Calculated properties

| crystal | space group | method | mean Bader basin volume (Sr) [Å³] | mean Bader basin volume (Nb) [Å³] | mean Bader basin volume (Sn) [Å³] |
|---|---|---|---|---|---|
| intermetallic SrNb6Sn6 | P6/mmm, hexagonal | r2SCAN | 17.6 | 18.0 | 26.6 |